O6 Pd2 Pt1 Zn1 [Cmmm, no. 65] was studied in r2SCAN + SOC (remark: The undoped crystal's own electrons and holes change the coefficient by 10 μV/K or more up to 10²⁰ per cm³ at 300 K, up to 10²¹ at 600 K and up to 10²¹ at 900 K, and the second set's often at heavier doping and lower temperature too. Those values hang on the overlap, and on giving electrons and holes the same relaxation time. r2SCAN can close a real gap), where its 300 K intrinsic carrier concentration equals 7e+19 cm⁻³, its 600 K intrinsic carrier concentration equals 2.6e+20 cm⁻³ and its 900 K intrinsic carrier concentration equals 5.1e+20 cm⁻³.
Ba2 Cu5 S6 Y1 [C2/m, no. 12] was studied in r2SCAN + SOC (remark: The undoped crystal's own electrons and holes change the coefficient by 10 μV/K or more up to 10¹⁸ per cm³ at 900 K, and the second set's often at heavier doping and lower temperature too. Those values hang on the gap, and on giving electrons and holes the same relaxation time. r2SCAN usually makes a gap too narrow. HSE06 gives these bands a gap of 1.83 eV), where its 600 K intrinsic carrier concentration equals 3.1e+15 cm⁻³ and its 900 K intrinsic carrier concentration equals 2e+17 cm⁻³.
Within r2SCAN + SOC, stannite-type CuZn2InS4 (remark: The undoped crystal's own electrons and holes change the coefficient by 10 μV/K or more up to 10¹⁸ per cm³ at 900 K, and the second set's often at heavier doping and lower temperature too. Those values hang on the gap, and on giving electrons and holes the same relaxation time. r2SCAN usually makes a gap too narrow. HSE06 gives these bands a gap of 2.04 eV) is found to have a 900 K intrinsic carrier concentration of 4.4e+16 cm⁻³.
Pt2SeS3 [C2/m] was studied in HSE06 + SOC, where its 900 K intrinsic carrier concentration equals 4.5e+16 cm⁻³.